First-principles data

formula	symmetry	theory	result
SrN6	#70	DFT (PBEsol)	unit cell volume (Z = 8) 820.8 Å³
MnGa2O4 (manganese gallate)	#82	DFT (r2SCAN)	unit cell volume 188.8 Å³; number of atoms in the cell 14
Ta2MoO6	#162	r2SCAN+U	volume of the conventional unit cell (Z = 1) 107.2 Å³; volume per atom 11.91 Å³
SnO2 (stannic oxide)	#152	MACE-MPA-0 (machine-learned potential)	unit cell volume (Z = 3) 174.2 Å³
Li3Al2	#166	LAK	cell volume V (hexagonal axes) 239.4 Å³; number of formula units Z 3
Sn2HfPbO6	R3	r2SCAN+rVV10	volume of the conventional unit cell (hexagonal axes) 522.1 Å³; number of atoms in the cell 30
Tl2MnF4	I4/mmm	SevenNet-0 (machine-learned potential)	volume of the unit cell (14 atoms) 260.4 Å³
Cu2Ga4O7	#12	r2SCAN+U+rVV10	conventional cell volume 560.6 Å³; number of atoms in the cell 52; volume per atom 10.78 Å³
C6H4F8N2O6	P-1	HSE06+D3	unit cell volume (Z = 1) 280.8 Å³; volume per atom 10.80 Å³
NiIrO4	#65	r2SCAN+U	unit cell volume (Z = 2) 124.3 Å³
HfNiGa	P-62m	DFT (PBEsol)	cell volume 134.0 Å³; number of atoms in the cell 9
RuO2 (ruthenium(IV) oxide)	#136	HSEsol	unit cell volume (Z = 2) 61.26 Å³